Computed values

[r²SCAN+rVV10] Cd1 Cl2 O2 Pb2 [C2/m]: shear modulus = 15.9 GPa, Young's modulus = 41.7 GPa, Poisson ratio = 0.31, density = 6.99 g/cm³, hydrostatic bulk modulus = 32.5 GPa, universal anisotropy index = 1.5